Simulation summary

We ran r²SCAN on Ca3Pt8As [R3m] and found that its field gradient Vzz (As) is -7.03 ×10²¹ V/m², its field gradient's asymmetry (As) is 0.00, its quadrupole coupling size (As) is 52.9 MHz and its highest NQR line (As) is 26.4 MHz.